Simulation summary

compound & symmetry & case & functional & remark & result \\
\hline
Heusler YPd2Sb & - & conduction electrons & r2SCAN + spin-orbit coupling & The undoped crystal's own electrons and holes change the coefficient by 10 μV/K or more up to 10²¹ per cm³ at 300 K, up to 10²¹ at 600 K and up to 10²¹ at 900 K, and the second set's often at heavier doping and lower temperature too. Those values hang on the overlap, and on giving electrons and holes the same relaxation time. HSE06 gives these bands no gap & maximum S²σ/τ at 300 K 0.81 ×10¹⁰ W/(m K² s); maximum S²σ/τ at 600 K 3.4 ×10¹⁰ W/(m K² s); maximum S²σ/τ at 900 K 5.4 ×10¹⁰ W/(m K² s) \\
orthorhombic Y5ScAl6 & Immm & - & r2SCAN meta-GGA & - & ε2^inter(0.5 eV) 6.7; ε2^inter(0.75 eV) 13; ε2^inter(1 eV) 18; ε2^inter(1.25 eV) 31; ε2^inter(1.5 eV) 37; ε2^inter(2 eV) 29 \\
α-SnS & - & - & r2SCAN+rVV10 & - & 5s orbital population per Sn atom (occupied states) 1.8; tin 5s band centre (filled states only, valence band top at zero) -5.75 eV; 5p orbital population per Sn atom (occupied states) 1.8; 3p orbital population per S atom (occupied states) 4.6; sulfur 3p band centre (filled states only, valence band top at zero) -3.26 eV \\
monoclinic SrSi(AsO4)2 & C2/m & - & HSE06 hybrid DFT & - & calculated Eg^dir 5.70 eV; calculated Eg^SOC 5.56 eV \\
rhombohedral Sn2AlTaO6 & R-3 & - & HSE06 hybrid DFT & - & bulk modulus B0 143 GPa \\
orthorhombic CaMgGa & Pnma & - & r2SCAN meta-GGA & - & plasma energy 3.45 eV; rms electron group velocity at EF 4.15 ×10⁵ m/s; ρλ 18.4 ×10⁻¹⁶ Ω m²; min. plasma freq. 3.07 eV; maximum plasma energy ħω_p 4.02 eV; ρλ product along the best axis 13.9 ×10⁻¹⁶ Ω m² \\
monoclinic Ru3Co2Ni2 & Cm & - & DFT (PBEsol) & - & formation enthalpy 0.14 eV/atom \\
tetragonal AlAsO4 & I41md & - & PET-OMat-S+D3(BJ) (machine-learned potential) & - & lowest optical phonon frequency at Γ (imaginary shown as negative) 118.4 cm⁻¹; directionally averaged lattice thermal conductivity κL at 300 K 26.60 W/mK; 300 K lattice thermal conductivity (LTC) transverse to the c axis 24.74 W/mK; c-axis lattice thermal conductivity at 300 K 30.31 W/mK; directionally averaged lattice thermal conductivity at 300 K without isotope scattering 26.63 W/mK \\
CsRbTl2Br8 & I-4 & - & r2SCAN+rVV10 & - & E above hull 23 meV atom⁻¹; cohesive energy per atom 2.60 eV/atom; crystal density 4.51 g/cc; formation energy with SOC -1.076 eV/atom \\
C16H15NO3S & P-1 & - & r2SCAN+rVV10 & - & hole effective mass mh* at 6° to the [1−10] axis 3.4 m₀; hole effective mass mh* at 25° to the [11−1] axis 23 m₀; hole effective mass mh* at 2° to the [111] axis 48 m₀ \\
trigonal NbMo2Se2Te4 & P3m1 & - & r2SCAN+rVV10 & - & lattice parameter a 3.513 angstrom; unit-cell parameter c 21.20 angstrom; crystal density 6.986 g/cc; mean nearest-neighbour (NN) spacing 2.681 angstrom; shortest Se–neighbor distance in the first coordination shell 2.613 angstrom; maximum first-shell bond length around selenium 2.614 angstrom \\
Zr2VN3 & C2/m & - & r2SCAN+rVV10 & - & magnetic moment 0.35 Bohr magnetons per atom \\